1. monoclinic Pr5Ta2O12 (space group C2/m, no. 12): DFT (r2SCAN) μ_net without 4f moments 0.00 μB per formula unit
2. rhombohedral Rb3Sm3US8 (space group R-3m, no. 166): r²SCAN+rVV10 μ_net without 4f moments 0.00 μB per formula unit
3. monoclinic Cs2Pm2US6 (space group C2/m, no. 12): r²SCAN+rVV10 μ_net without 4f moments 0.00 μB per formula unit
4. monoclinic Ca3Nd2PuN6 (space group C2/m, no. 12): DFT (r2SCAN) μ_net without 4f moments 2 μB per formula unit, magnetization μ₀M without 4f moments 0.12 T
5. BaErFe4O7 (space group C2): r²SCAN+U μ_net without 4f moments 0.00 μB per formula unit